DFT-LDA gives TiTeS$_{2}$ (space group Pmn2$_{1}$, #31) (remark: doubtful: it includes the strain energy of another functional's geometry) an energy of mixing ΔE$_{mix}$ (reference states: TiS$_{3}$ and TiTe$_{3}$, both in space group P21/m) of -13.88 meV/atom.